DFT results

Q: What does r²SCAN+rVV10 give for As–Te–Se glass (17 at.% As, 64 at.% Te and 19 at.% Se) (remark: a learned potential made the glass; this method failed its lab check; its conductivities tend to be low)?
A: The κAF at 300 K is 0.134 W m⁻¹ K⁻¹ and the thermal diffusivity at 300 K is 0.112 mm²/s.

Task: estimate the r²SCAN+rVV10 result for Ge–Si–S glass (10 at.% Ge, 5 at.% Si and 85 at.% S) (remark: a learned potential made the glass; this method failed its lab check; its conductivities tend to be low).
Answer: κAF at 300 K 0.163 W m⁻¹ K⁻¹ and thermal diffusivity at 300 K 0.125 mm²/s